Simulation summary

With DFT (r2SCAN), we obtain for K3NaPd2F9 [P-3m1] a convex hull distance ΔE_hull of 18 meV/atom, an E_coh per atom of 3.66 eV/atom and a ρ of 3.86 g/cm³. With r2SCAN+rVV10, we obtain for Sb2TeSe2 [R3m] a density-of-states mass of conduction electrons of 0.83 m_0, an effective density of states at the conduction band edge at 300 K of 1.9e+19 per cm³, an energy distance from the lowest conduction band to the next of 0.41 eV, a hole effective mass mh* of 0.35 m_0, a valence band DOS mass of 0.82 m_0 and an effective density of states at the valence band edge at 300 K of 1.9e+19 per cm³. With r2SCAN+rVV10, we obtain for amorphous Se0.74As0.26 (remark: a learned potential made the glass) an average Z*(As) of 1.71 e and an average Z*(Se) of -0.60 e. With hybrid DFT (HSE06), we obtain for NbGa [Cmcm] ((010) biaxial strain, ε = -0.5%) a lowest ω_opt(Γ) (< 0 if imaginary) of 88.69 cm-1. Calculations on Sr3Ga4Sn4 [Immm] with DFT (r2SCAN) yield a plasma energy ħω_p of 3.98 eV, a Fermi velocity vF (rms) of 7.46 ×10⁵ m/s, an interconnect figure of merit ρλ of 26.7 ×10⁻¹⁶ Ω m², a min. plasma freq. of 1.23 eV, a maximum plasma energy ħω_p of 4.99 eV and a product of bulk resistivity and mean free path (ρ0λ) along the optimal axis of 17.0 ×10⁻¹⁶ Ω m². With DFT (r2SCAN), we obtain for Ru2ZnP [P4/mmm] a resistivity–mean free path product in the basal plane of 8.297 10⁻¹⁶ Ω m² and an out-of-plane (c-axis) ρλ product of 10.33 10⁻¹⁶ Ω m². With r2SCAN with HSE06 band edges, we obtain for oxygen substituting for fluorine (OF) in BaTiF6 (barium hexafluorotitanate) [R-3m] a (+3/+2) triple donor level below the conduction band of 6.44 eV, a (+2/+1) double donor level above the valence band of 1.41 eV, a (+2/+1) double donor level below the conduction band of 5.30 eV, a (+1/0) donor level above the valence band of 1.84 eV and a (+1/0) donor level below the conduction band of 4.87 eV. With r2SCAN+rVV10, we obtain for Cs2CeAsS3Cl2 [Pnma] a b-axis hole effective mass of 29 m_0. With DFT (r2SCAN), we obtain for TiTaNb2 [P4/mmm] an imaginary part of the dielectric constant due to interband transitions at 0.5 eV of 96, an imaginary part of the dielectric constant due to interband transitions at 0.75 eV of 42, an imaginary part of the dielectric constant due to interband transitions at 1 eV of 25, an imaginary part of the dielectric constant due to interband transitions at 1.25 eV of 18, an imaginary part of the dielectric constant due to interband transitions at 1.5 eV of 14 and an imaginary part of the dielectric constant due to interband transitions at 2 eV of 9.7. With HSE06 + spin-orbit coupling, we obtain for mobile electrons in PbSn3Te4 [Pm-3m] a Seebeck coefficient S at T = 600 K and doping concentration 1e+18 cm⁻³ of 25 μV K⁻¹, a Seebeck coefficient S at T = 600 K and doping concentration 1e+19 cm⁻³ of -4 μV K⁻¹, a Seebeck coefficient S at T = 600 K and doping concentration 1e+20 cm⁻³ of -75 μV K⁻¹ and a Seebeck coefficient S at T = 600 K and doping concentration 1e+21 cm⁻³ of -82 μV K⁻¹. With r2SCAN+rVV10, we obtain for Li3PO4(101) with a MgO(100) overlayer a work of separation of 0.769 J/m², a shortest nearest-neighbor distance across the interface of 1.93 Å and an interfacial dipole of -0.0737 eV. Calculations on a (010)-oriented surface of La3Rh2In3 [C2/m] (thickness t = 7.2 Å) with PET-OMAD-S (machine-learned potential) yield an E_surf of 1.0 J/m². With DFT (r2SCAN), we obtain for phosphorus substituting for oxygen (P_O) (site 2 of 4) in mcbirneyite (copper(II) orthovanadate) (site fraction 1/16) (remark: doubtful) a ΔE_sub of 3.4 eV. Calculations on the Si/Ge0.6875Si0.3125 heterojunction, pseudomorphic on Si0.75Ge0.25(001) with HSE06 + spin-orbit coupling yield a ΔEc (Ge0.6875Si0.3125 relative to Si) of 0.401 eV, a ΔEv (Si relative to Ge0.6875Si0.3125) of -0.592 eV, a theoretical bandgap of Si of 0.961 eV and a theoretical bandgap of Ge0.6875Si0.3125 of 0.771 eV. Calculations on Zn3SeS2 [Cc] (temperature: 900, bands: hse06, carriers: holes, doping: 19) with perturbation theory (r2SCAN) yield a high-frequency dielectric constant ε∞ used in the AMSET calculation of 5.8. With PET-OMAD-S (machine-learned potential), we obtain for ZnInGe [P4/nmm] (remark: without LO-TO splitting) a top zone-centre optical mode of 162 cm-1.